At the r2SCAN+U level, trigonal CrPaTiO6 (P-31c, No. 163) shows a distance between the nearest titanium and oxygen atoms of 1.97 angstrom, a distance between the nearest chromium and oxygen atoms of 2.06 angstrom and a distance between the nearest protactinium and oxygen atoms of 2.18 angstrom. According to DFT-r2SCAN, tetragonal Ba5InGe2 (I4/mcm, No. 140) has a Ge–Ge nearest-neighbor distance of 2.64 angstrom, a distance between the nearest barium and germanium atoms of 3.45 angstrom and a distance between the nearest barium and indium atoms of 3.79 angstrom. According to r2SCAN+rVV10, orthorhombic Na3BaSr2BiSb2 (Amm2, No. 38) has a distance between the nearest sodium and bismuth atoms of 3.15 angstrom, a distance between the nearest sodium and antimony atoms of 3.17 angstrom, a distance between the nearest strontium and antimony atoms of 3.48 angstrom and a distance between the nearest barium and antimony atoms of 3.57 angstrom. At the DFT-r2SCAN level, rhombohedral BiNb3(PO4)6 (R3, No. 146) shows a distance between the nearest phosphorus and oxygen atoms of 1.49 angstrom, a distance between the nearest niobium and oxygen atoms of 1.95 angstrom and a distance between the nearest bismuth and oxygen atoms of 2.30 angstrom. At the DFT-r2SCAN level, cubic La4Pd12Cu (Im-3m, No. 229) shows a distance between the nearest palladium and copper atoms of 2.47 angstrom, a Pd–Pd nearest-neighbor distance of 2.80 angstrom and a distance between the nearest lanthanum and palladium atoms of 3.03 angstrom. According to r2SCAN+rVV10, RbCdAs (P63/mmc) has a distance between the nearest cadmium and arsenic atoms of 2.62 angstrom and a distance between the nearest rubidium and cadmium atoms of 3.72 angstrom. According to DFT-r2SCAN, orthorhombic Sr2CuO3 (Immm, No. 71) has a distance between the nearest copper and oxygen atoms of 1.95 angstrom and a distance between the nearest strontium and oxygen atoms of 2.51 angstrom. According to DFT-r2SCAN, hexagonal YCuSi (P63/mmc, No. 194) has a distance between the nearest copper and silicon atoms of 2.37 angstrom and a distance between the nearest yttrium and copper atoms of 3.05 angstrom. At the DFT-r2SCAN level, trigonal MgScNpO6 (P-31c, No. 163) shows a distance between the nearest neptunium and oxygen atoms of 2.01 angstrom, a distance between the nearest magnesium and oxygen atoms of 2.08 angstrom and a distance between the nearest scandium and oxygen atoms of 2.15 angstrom. At the r2SCAN+rVV10 level, monoclinic AuScSnTe3 (P21/m, No. 11) shows a distance between the nearest gold and tellurium atoms of 2.70 angstrom, a distance between the nearest scandium and tellurium atoms of 2.90 angstrom and a distance between the nearest tin and tellurium atoms of 3.09 angstrom. According to DFT-r2SCAN, Sc3RhO (Cmcm) has a distance between the nearest scandium and oxygen atoms of 2.21 angstrom and a distance between the nearest scandium and rhodium atoms of 2.71 angstrom. According to r2SCAN+rVV10, triclinic Ag2InAsSe4 (P1, No. 1) has a distance between the nearest arsenic and selenium atoms of 2.45 angstrom, a distance between the nearest indium and selenium atoms of 2.61 angstrom and a distance between the nearest silver and selenium atoms of 2.67 angstrom. At the r2SCAN+rVV10 level, orthorhombic C11H12Cl2N2S2 (Fdd2, No. 43) shows a distance between the nearest hydrogen and nitrogen atoms of 1.04 angstrom, a distance between the nearest carbon and hydrogen atoms of 1.08 angstrom, a C–C nearest-neighbor distance of 1.37 angstrom, a distance between the nearest carbon and sulfur atoms of 1.73 angstrom and a distance between the nearest hydrogen and chlorine atoms of 2.09 angstrom. According to DFT-r2SCAN, La2Ni4ZnGa3 (P-4m2) has a distance between the nearest nickel and gallium atoms of 2.41 angstrom, a distance between the nearest nickel and zinc atoms of 2.45 angstrom and a distance between the nearest lanthanum and nickel atoms of 3.17 angstrom. At the r2SCAN+rVV10 level, triclinic C21H16FN (P-1, No. 2) shows a distance between the nearest carbon and hydrogen atoms of 1.08 angstrom, a distance between the nearest carbon and fluorine atoms of 1.36 angstrom, a C–C nearest-neighbor distance of 1.37 angstrom and a distance between the nearest carbon and nitrogen atoms of 1.37 angstrom. At the DFT-r2SCAN level, orthorhombic MgAg2Ga3 (Pmc21, No. 26) shows a distance between the nearest silver and gallium atoms of 2.70 angstrom and a distance between the nearest magnesium and silver atoms of 2.84 angstrom. At the r2SCAN+rVV10 level, rhombohedral MgPTe3 (R-3, No. 148) shows a P–P nearest-neighbor distance of 2.25 angstrom, a distance between the nearest phosphorus and tellurium atoms of 2.45 angstrom and a distance between the nearest magnesium and tellurium atoms of 2.96 angstrom. At the r2SCAN+rVV10 level, trigonal TlCdSbCl6 (P312, No. 149) shows a distance between the nearest cadmium and chlorine atoms of 2.63 angstrom, a distance between the nearest antimony and chlorine atoms of 2.67 angstrom and a distance between the nearest thallium and chlorine atoms of 3.15 angstrom. At the r2SCAN+rVV10 level, orthorhombic KCuThSeS2 (Cmcm, No. 63) shows a distance between the nearest copper and sulfur atoms of 2.31 angstrom, a distance between the nearest copper and selenium atoms of 2.52 angstrom, a distance between the nearest thorium and sulfur atoms of 2.78 angstrom and a distance between the nearest potassium and selenium atoms of 3.25 angstrom. According to r2SCAN+rVV10, monoclinic CsVH2Cl8 (C2/m, No. 12) has a distance between the nearest hydrogen and chlorine atoms of 1.32 angstrom, a distance between the nearest vanadium and chlorine atoms of 2.26 angstrom and a distance between the nearest cesium and chlorine atoms of 3.41 angstrom. According to DFT-r2SCAN, hexagonal Y5Sc4 (P63/mcm, No. 193) has a distance between the nearest yttrium and scandium atoms of 3.15 angstrom and an Y–Y nearest-neighbor distance of 3.39 angstrom. According to DFT-r2SCAN, MgPtP (Pmc21) has a distance between the nearest platinum and phosphorus atoms of 2.27 angstrom and a distance between the nearest magnesium and phosphorus atoms of 2.78 angstrom. At the r2SCAN+rVV10 level, rhombohedral Ca3PbCl8 (R-3m, No. 166) shows a distance between the nearest calcium and chlorine atoms of 2.74 angstrom and a distance between the nearest lead and chlorine atoms of 2.88 angstrom. At the r2SCAN+rVV10 level, orthorhombic Pd2VTe6 (Pnnm, No. 58) shows a distance between the nearest palladium and tellurium atoms of 2.68 angstrom and a distance between the nearest vanadium and tellurium atoms of 2.70 angstrom.